First-principles data

Calculations on Lu2O3 [No. 164] with LDA yield a unit cell volume of 59.15 Å³ and a number of formula units Z of 1.
Calculations on AgCdPS4 [No. 5] with HSE06 yield a conventional cell volume (14 atoms) of 347.3 Å³.
Calculations on Cs2LaBiTe4 [No. 10] with PBEsol yield a volume of the conventional unit cell (Z = 1) of 326.4 Å³.
Calculations on TiNiCu2 [No. 129] with EAM (force field) (remark: doubtful: it relaxed to a cell whose proportions differ from the given one's by over 8%) yield a volume of the unit cell (8 atoms) of 106.5 Å³.